DFT results

Zr2CoAu (Amm2); r2SCAN; mean Bader charge (Zr) 1.54 e; mean Bader charge (Co) -1.23 e; mean Bader charge (Au) -1.85 e
Rb2AmTa2O7 (I4/mmm); r2SCAN; mean Bader charge (Rb) 0.85 e; mean Bader charge (Am) 1.76 e; mean Bader charge (Ta) 2.93 e; mean Bader charge (O) -1.33 e
RbLiSnSe2 (C2/m); r2SCAN+rVV10; mean Bader charge (Rb) 0.81 e; mean Bader charge (Li) 0.87 e; mean Bader charge (Sn) 0.71 e; mean Bader charge (Se) -1.19 e
Nb4Pd4Pt3 (C2/m); r2SCAN; mean Bader charge (Nb) 1.25 e; mean Bader charge (Pd) -0.51 e; mean Bader charge (Pt) -0.99 e
Y3Sb (P4_2/n); r2SCAN+rVV10; mean Bader charge (Y) 0.78 e; mean Bader charge (Sb) -2.32 e
lead(II) sulfide (P6_3/mmc); r2SCAN+rVV10; mean Bader charge (Pb) 1.04 e; mean Bader charge (S) -1.04 e
Y3Sc5S8 (R-3m); r2SCAN; mean Bader charge (Y) 1.73 e; mean Bader charge (Sc) 1.62 e; mean Bader charge (S) -1.66 e
AgGa6 (P4/mmm); r2SCAN; mean Bader charge (Ag) -0.25 e; mean Bader charge (Ga) 0.04 e